Computed values

Compound  Space group  Case  Functional  Result
Cs2O4Rb2Ru  C2/m, #12  -  r²SCAN  electron effective mass along a 5.5 m0; electron mass parallel to the b-axis 9.9 m0; out-of-plane (⊥ ab) electron effective mass m* 34 m0
As4BeCdGe2  I-4, #82  Al incorporated on the Cd sublattice, substituted fraction x = 1/5  r²SCAN  lattice constant a 5.653 Å; c lattice constant 11.21 Å; mean dopant-site bond length (CN = 4) 2.469 Å; relative variation of the volume per atom -0.195 %
Hf2N3Ti  I4/mmm, #139  -  r²SCAN  mass per unit volume 11.22 g/cc; E_compound − E_competing phases 32 meV atom⁻¹; E_coh 7.23 eV/atom; DOS at the Fermi level 0.34 per eV per atom
CsCuF5Ni  Imma, #74  -  HSE  highest Ni on-site moment magnitude within atom-centered spheres 1.76 μB; highest Cu on-site moment magnitude within atom-centered spheres 0.78 μB